Simulation summary

Crystal	Symmetry	Case	Method	Remark	Result
hexagonal In₂Se (diindium selenide)	P6₃/mmc	-	r²SCAN+rVV10	-	formation energy -0.36 eV per atom
F-43m ZnSe(110) on P42/nmc Zn3P2(100), fit 2	-	-	r²SCAN+rVV10	-	work of separation 1.26 J/m²; shortest distance across 2.33 Å; interface dipole 0.0962 eV
triclinic Al₉CrO₁₂(BO₃)₂	P1	-	r²SCAN+U	-	bulk modulus 173 GPa
C5H8S2	P21/c	-	r²SCAN+rVV10	-	elastic constant (C11) 21.9 GPa; elastic constant (C12) 7.7 GPa; elastic constant (C13) 9.3 GPa; elastic constant (C22) 22.9 GPa; elastic constant (C23) 5.3 GPa; elastic constant (C33) 29.0 GPa
paracostibite cobalt sulfoantimonide	-	holes	r²SCAN + spin-orbit coupling	The undoped crystal's own electrons and holes change the coefficient by 10 μV/K or more up to 10¹⁹ per cm³ at 600 K and up to 10²⁰ at 900 K, and the second set's often at heavier doping and lower temperature too. Those values, of which some even have their sign reversed, hang on the gap, and on giving electrons and holes the same relaxation time. r2SCAN usually makes a gap too narrow. HSE06 gives these bands a gap of 1.32 eV	highest power factor over relaxation time (300 K) 16 ×10¹⁰ W/(m K² s); highest power factor over relaxation time (600 K) 32 ×10¹⁰ W/(m K² s); highest power factor over relaxation time (900 K) 39 ×10¹⁰ W/(m K² s)
rhombohedral CdSn₂As₂	R3̄m	-	Eliashberg theory (on r²SCAN's linear response, with PBEsol's spin-orbit correction)	-	product of λ and the phonons' mean square energy in r2SCAN, with any correction for spin-orbit coupling 82 meV²; logarithmic mean energy of the phonons that couple in r2SCAN, with any correction for spin-orbit coupling 10.6 meV
Y3PtAu2In3	P-62m	-	r2SCAN	-	theoretical band gap with spin-orbit coupling 0.00 eV
monoclinic TiAs₂O₇ (titanium pyroarsenate)	C2/c	O monovacancy, Wyckoff position 8f (0.24, 0.01, 0.92)	r²SCAN with HSE06 band edges	further charges may be stable	transition level above valence band (+2/0) 2.22 eV; transition level below conduction band (+2/0) 2.36 eV
face-centered cubic samarium metal	-	-	r2SCAN	-	elastic constant (C11) 49.5 GPa; elastic constant (C12) 29.3 GPa; elastic constant (C44) 28.4 GPa
triclinic Cd₃PuO₆	P1̄	-	r²SCAN+U	-	mean Bader basin volume (Cd) 15.7 Å³; mean Bader basin volume (Pu) 13.8 Å³; mean Bader basin volume (O) 14.2 Å³
Fe2Ir	Cmcm	-	r2SCAN	-	density 12.90 g/cm³; energy above competing phases 20 meV/atom; cohesive energy 5.64 eV/atom; states at Fermi level 0.41 per eV per atom
Sc5TiZn4	P4/mmm	-	r2SCAN	-	bulk modulus 79 GPa